Calculated properties

* CuNi2Pd (No. 10): MACE-MPA-0 (machine-learned potential) unit-cell volume 49.72 Å³, number of atoms in the cell 4
* PdSbY (No. 186): r2SCAN+rVV10 unit cell volume (6 atoms) 133.1 Å³
* InGa2N3 (Imm2): MACE-MPA-0+D3(BJ) (machine-learned potential) volume of the conventional unit cell (12 atoms) 151.9 Å³
* CHfV2 (No. 63): MACE-MPA-0 (machine-learned potential) unit cell volume 204.9 Å³, number of formula units Z 4
* As2CaFeLi (No. 66): r2SCAN unit cell volume 383.2 Å³, number of atoms in the cell 20
* Pd (Fm-3m): GFN1-xTB (tight binding) conventional cell volume (4 atoms) 63.37 Å³
* PdSn4Te4 (P-43m): r2SCAN+rVV10 cell volume 270.6 Å³, number of formula units Z 1
* F6Pb2Sr (No. 189): HSE06 unit-cell volume (9 atoms) 138.4 Å³